DFT results

Formula & Space group & System & Theory & Remark & Result \\
\hline
vertical Bi$_2$Se$_3$/WSe$_2$ heterostructure of monolayers & - & - & HSE06 with r²SCAN's spin-orbit shift & unreliable, as it has next to no gap & calculated band gap of the bottom layer 1.72 eV \\
F1 Ga1 S1 & Pnnm & - & r²SCAN+rVV10 & - & 2p orbital population per F atom (occupied states) 5.6; mean energy of the filled fluorine 2p states measured from the valence band edge -2.99 eV \\
Fr$_2$CmO$_3$ & Cmc2$_1$ & - & r²SCAN & - & DOS(E$_F$) (with SOC) 0.66 per eV per atom \\
12442-type KCa$_2$Fe$_4$As$_4$F$_2$ & - & - & r²SCAN & - & average QTAIM atomic volume of K 20.9 Å³; average QTAIM atomic volume of Ca 12.4 Å³; average QTAIM atomic volume of Fe 13.1 Å³; average QTAIM atomic volume of As 28.6 Å³; average QTAIM atomic volume of F 13.2 Å³ \\
Ce5Mg8Ge8 & C2/m & - & r²SCAN & - & net spin moment 0.27 μB/atom \\
Br3 Pb1 Tl1 & R3c & - & r²SCAN+rVV10 & - & in-plane (ab) electron effective mass 0.86 m₀; c-axis electron effective mass 1.6 m₀ \\
Ge2 O8 Ti1 Zr1 & Cmm2 & - & HSE & - & average volume per atom 10.4 Å³ per atom \\
Al5 Co1 Ni3 Pt1 & I4mm & (001) in-plane biaxial strain of +1.5% & r²SCAN & - & ε$_⊥$ (normal to the (001) plane) -2.486 % \\
ordered Mg$_{0.25}$Cd$_{0.75}$Se & P$\bar{4}$3m & $\mathrm{V_{Mg}}$ & HSE & further charges may be stable & E(2+/0) - E$_{VBM}$ 0.70 eV; E$_{CBM}$ - E(2+/0) 1.34 eV; E(0/2-) - E$_{VBM}$ 0.97 eV; E$_{CBM}$ - E(0/2-) 1.06 eV \\
I5 In2 K3 & C2/m & - & HSE & - & average volume per atom 45.0 Å³ per atom \\
Ac1 O6 Pd1 Ru1 & P$\bar{3}$1c & - & r²SCAN shifted to the HSE06 gap & - & refractive index perpendicular to the c axis at 589 nm 2.76; n$_c$(589 nm) 2.60 \\
Cs1 Na1 O8 Ru2 & C2/m & - & r²SCAN & - & conduction-band effective mass 10.00 m₀ \\
SnGe2Si2 & Cm & - & GGA-PBEsol & - & lowest ω$_{opt}$(Γ) (< 0 if imaginary) 48.47 cm-1 \\
FeTa4Se8 & P63/mmc & - & r²SCAN & - & minimum Ta–Se interatomic distance 2.56 angstrom; minimum Fe–Se interatomic distance 2.58 angstrom \\
Ba8SrIn4N & I4/m & - & r²SCAN & - & maximum ρλ over the transport axes 71.7 ×10⁻¹⁶ Ω m² \\
Li2Ni3RhO8 & C2/m & - & r²SCAN+U shifted to the HSE06 gap & - & calculated absorption onset relative to the band gap 0.01 eV; E$_{onset}$ (direct absorption, α = 10/μm) 1.28 eV \\
Al1 Co5 & P4/mmm & in the Pt$_5$Al lattice & GGA-PBEsol & - & net spin moment 1.43 μB/atom \\
Ti2 V2 W3 & R$\bar{3}$m & - & r²SCAN & - & electronic density of states near the Fermi level (within about 0.2 eV) 1.340 states/eV per atom \\
Ge1 La2 S5 & P2$_1$/c & - & r²SCAN & - & E$_f$ -1.77 eV/atom \\
Hf2 Ir3 Mg1(101) & P4/mmm & 12.0 Å thick film & HSEsol & - & electronic density of states near the Fermi level (within about 0.2 eV) 0.295 states/eV per atom \\
Y2O2BrI & P4mm & +4.5% shear strain between [110] and [001] & r²SCAN+D3(BJ) & - & lowest ω$_{opt}$(Γ) (< 0 if imaginary) 62.80 cm-1 \\
Co1 Ni8 Pt2 & C2/m & (010) in-plane biaxial strain of -0.5% & PET-OMat-S (machine-learned potential) & - & E$_{strained}$ − E$_{unstrained}$ 0.435 meV per atom; avg. in-plane stress (+ = tension) -1.208 GPa \\
F1 Mn1 Na2 O4 P1 & P2$_1$/c & - & r²SCAN+U shifted to the HSE06 gap & - & zero-frequency electronic refractive index 1.57; electronic contribution to the dielectric constant 2.46; index of refraction at 589 nm 1.58; long-wavelength Δn 0.001; Δn at 589 nm 0.001; reciprocal dispersive power 67 \\
Ga1 Ni1 Sr2 Zn6 & R$\bar{3}$m & - & r²SCAN & - & bare conduction-electron plasma energy E$_p$ 3.09 eV; minimum Drude plasma frequency over polarization directions 2.92 eV; position of the lowest plasmon resonance 11.44 eV; plasmonic quality factor −ε$_1$/ε$_2$ at 633 nm 0.19; solar absorptivity of the opaque material 38 %; visible transmittance T$_{vis}$ at a film thickness of 10 nm 24 % \\